Q: What does vdW-DF-cx give for WMoTe4 (Pmc21)?
A: The unit cell volume is 595.9 Å³, the number of formula units Z is 4 and the volume per atom is 24.83 Å³.